- ordered CdSe0.5Te0.5(11-20) (No. 156), 4.4 Å thick layer: TPSS conduction band minimum below the vacuum level 3.4 eV
- GaB2P3 (I-4m2): GGA-PBEsol conduction-band effective mass 0.33 m₀
- Zr2TiPt (No. 131): r²SCAN calculated bandgap 0.0 eV
- rhombohedral As: GGA-PBE calculated bandgap 0.0 eV; vs measured: As (amorphous): band gap = 1.18 eV (300 K)